Computed values

C12H13CdNO6S2 (P21, No. 4)
functional: r2SCAN+rVV10
cell volume V (Z = 2): 723.8 Å³
volume per atom: 10.34 Å³

CuInSeS (Cc, No. 9)
functional: HSE06 hybrid DFT
cell volume V: 370.2 Å³
number of formula units Z: 4

MgV2H7 (I4/mmm, No. 139)
functional: r2SCAN meta-GGA
cell volume V: 128.2 Å³
number of atoms in the cell: 20

SrIrGa3 (Cmcm, No. 63)
functional: r2SCAN meta-GGA
cell volume V: 400.4 Å³
number of atoms in the cell: 20

AuSn2In (P4/mmm, No. 123)
functional: DFT-LDA
cell volume V (Z = 1): 90.99 Å³

rocksalt scandium phosphide (Fm-3m, No. 225)
functional: r2SCAN meta-GGA
cell volume V (Z = 4): 150.9 Å³

LiTe2O6 (Fd-3m, No. 227)
functional: SevenNet-0 (machine-learned potential)
cell volume V: 1132 Å³
number of formula units Z: 8
volume per atom: 15.72 Å³

VAg2 (Cmcm, No. 63)
functional: HSE06 hybrid DFT
remark: not the ground state; doubtful: the cell isn't fully relaxed
cell volume V: 211.9 Å³
number of atoms in the cell: 12
volume per atom: 17.66 Å³

tetragonal SrHfO3 (I4/mcm)
functional: PET-OMat-S (machine-learned potential)
cell volume V (20 atoms): 277.9 Å³
volume per atom: 13.89 Å³

Ba2TiSnO6 (P4/mmm, No. 123)
functional: LDA+U
cell volume V: 131.6 Å³
number of atoms in the cell: 10

BaPbTe2 (P4/mmm)
functional: DFT-LDA
cell volume V (4 atoms): 147.1 Å³

Pt3Si (Pnma)
functional: r2SCAN meta-GGA
cell volume V: 237.3 Å³
number of formula units Z: 4
volume per atom: 14.83 Å³

NaCaLuH6 (P-6, No. 174)
functional: HSE06 hybrid DFT
cell volume V: 97.99 Å³
number of formula units Z: 1
volume per atom: 10.89 Å³

B1 calcium sulphide
functional: PET-MAD-S 1.6+D3(BJ) (machine-learned potential)
cell volume V (Z = 4): 182.4 Å³

TiNbB2 (Pmn21, No. 31)
functional: GGA-PBE
cell volume V: 88.73 Å³
number of formula units Z: 2

Hf3MoN3 (R3m, No. 160)
functional: GGA-PBEsol
cell volume V (hexagonal axes): 261.7 Å³
number of atoms in the cell: 21

Ru2Co8Ni (C2/m, No. 12)
functional: r2SCAN meta-GGA
cell volume V (Z = 2): 253.4 Å³

Mg5Ag (R32, No. 155)
functional: DFT-LDA
cell volume V (hexagonal axes): 350.5 Å³
number of atoms in the cell: 18

InGa3Se2S2 (P3m1)
functional: DFT-LDA
cell volume V (8 atoms): 184.7 Å³
volume per atom: 23.09 Å³

PdAs3 (Im-3)
functional: r2SCAN meta-GGA
cell volume V (32 atoms): 657.3 Å³

Pb3HgSnTe5 (R3m, No. 160)
functional: B3LYP
remark: doubtful: it relaxed to a cell whose proportions differ from the given one's by over 8%
cell volume V (hexagonal axes): 1167 Å³
number of atoms in the cell: 30

double perovskite Cs2InSbBr6
functional: GGA-PBE
cell volume V: 1602 Å³
number of formula units Z: 4
volume per atom: 40.06 Å³

Pt3GeSi2 (Cm, No. 8)
functional: r2SCAN meta-GGA
cell volume V: 195.1 Å³
number of atoms in the cell: 12
volume per atom: 16.26 Å³

magnesium tin nitride (P3m1, No. 156)
functional: r2SCAN+D3(BJ)
cell volume V: 55.33 Å³
number of atoms in the cell: 4